Calculated properties

crystal	symmetry	theory	remark	result
HfTaB4	P6/mmm	r2SCAN	-	net magnetic moment per formula unit 0.00 μB
diiron trisulfide	#163	BLYP	doubtful: the result may owe much to the strain of another method's geometry; another spin order may be lower	net moment 1.81 μB per formula unit